| Crystal | Symmetry | Method | Remark | Result |
|---|---|---|---|---|
| Sc₂Fe₂CoAl | #12 | rMS-RPBEl | another spin order may be lower | net moment 3.72 μB/formula unit |
| MnFe₂Ni₃ | #12 | r2SCAN | another spin order may be lower | magnetic moment per formula unit 11.56 μB |
| ErHBr₂ | #194 | LDA+U | another spin order may be lower | magnetic moment per formula unit 3.0 μB |
| 2H-MoSe₂ | #194 | r2SCAN+rVV10 | - | total moment μ_tot 0.00 μB per formula unit |
| Li₃SbSe₃ | #173 | PBE | - | total spin moment 0.00 μB/formula unit |
| NbMo₃N | #129 | r2SCAN | - | magnetic moment 0.00 μB per formula unit |
| Hf5BeTe2 | I4/mcm | r2SCAN+rVV10 | - | magnetic moment 0.00 μB per formula unit |
| SrCo2In9 | P6/mmm | PBEsol | - | magnetic moment 0.00 μB per formula unit |